First-principles data

Rb2HfO2(OH)2 (C2/m) was studied in r2SCAN shifted to the HSE06 gap, where its refractive index at 589 nm (nearly perpendicular to the bc plane) equals 1.69, its refractive index at 589 nm (along b) equals 1.71 and its refractive index at 589 nm (at 4° from c) equals 1.80.
Na2SnAs2Se6 (P-3) was studied in r2SCAN+rVV10 shifted to the HSE06 gap, where its refractive index at 589 nm (across c) equals 3.52 and its refractive index at 589 nm (along c) equals 2.89.
Within r2SCAN shifted to the HSE06 gap, YAcW2N6 (C2/c) is found to have a refractive index at 589 nm (at 30° from a) of 2.59, a refractive index at 589 nm (along b) of 2.66 and a refractive index at 589 nm (at 46° from c) of 2.75.
Sr2Pt3O8 (C2/m) was studied in r2SCAN shifted to the HSE06 gap, where its refractive index at 589 nm (perpendicular to the bc plane) equals 2.13, its refractive index at 589 nm (along c) equals 2.38 and its refractive index at 589 nm (along b) equals 2.39.
ordered CdSnSb0.5P1.5 (C2) was studied in r2SCAN+rVV10 shifted to the HSE06 gap, where its refractive index at 589 nm (at 44° from c) equals 4.16, its refractive index at 589 nm (at 17° from a) equals 4.45 and its refractive index at 589 nm (along b) equals 4.47.
Within r2SCAN+rVV10 shifted to the HSE06 gap, K2AcPuTe4 (P2/m) is found to have a refractive index at 589 nm (nearly perpendicular to the ab plane) of 2.31, a refractive index at 589 nm (at 3° from a) of 2.55 and a refractive index at 589 nm (along b) of 2.56.
Within r2SCAN+rVV10 shifted to the HSE06 gap, InSe3 (P1) is found to have a refractive index at 589 nm (nearly perpendicular to the bc plane) of 2.97, a refractive index at 589 nm (at 38° from b) of 3.34 and a refractive index at 589 nm (at 16° from c) of 3.61.
LiMo2O5(AsO4) (Pmmn) was studied in r2SCAN shifted to the HSE06 gap, where its refractive index at 589 nm (along a) equals 2.08, its refractive index at 589 nm (along b) equals 2.00 and its refractive index at 589 nm (along c) equals 1.88.
Within r2SCAN+rVV10 shifted to the HSE06 gap, CsCl4 (P2_1/c) is found to have a refractive index at 589 nm (at 42° from c) of 1.59, a refractive index at 589 nm (along b) of 2.22 and a refractive index at 589 nm (at 17° from a) of 2.34.
CuScSe2 (C2/m) was studied in r2SCAN shifted to the HSE06 gap, where its refractive index at 589 nm (nearly perpendicular to the bc plane) equals 3.59, its refractive index at 589 nm (along b) equals 3.76 and its refractive index at 589 nm (at 5° from c) equals 3.94.
GeWF6 (R-3) was studied in r2SCAN+U shifted to the HSE06 gap, where its refractive index at 589 nm (across c) equals 1.77 and its refractive index at 589 nm (along c) equals 1.80.
ordered Sr3SbAs0.5P0.5 (P2_1/c) was studied in r2SCAN+rVV10 shifted to the HSE06 gap, where its refractive index at 589 nm (at 9° from a) equals 3.48, its refractive index at 589 nm (nearly perpendicular to the ab plane) equals 3.57 and its refractive index at 589 nm (along b) equals 3.71.
SrCu2Se2 (P-3m1) was studied in r2SCAN shifted to the HSE06 gap, where its refractive index at 589 nm (across c) equals 3.01 and its refractive index at 589 nm (along c) equals 3.07.
Within r2SCAN+rVV10 shifted to the HSE06 gap, Rb3La3USe8 (R-3m) is found to have a refractive index at 589 nm (across c) of 2.22 and a refractive index at 589 nm (along c) of 2.05.
KFe(NO3)(PO4) (P-1) was studied in r2SCAN+U shifted to the HSE06 gap, where its refractive index at 589 nm (at 11° from b) equals 1.65, its refractive index at 589 nm (at 15° from a) equals 1.74 and its refractive index at 589 nm (nearly perpendicular to the ab plane) equals 1.77.
TlBiP2Se6 (P21/c) was studied in r2SCAN+rVV10 shifted to the HSE06 gap, where its refractive index at 589 nm (at 4° from c) equals 3.64, its refractive index at 589 nm (along b) equals 3.65 and its refractive index at 589 nm (nearly perpendicular to the bc plane) equals 3.71.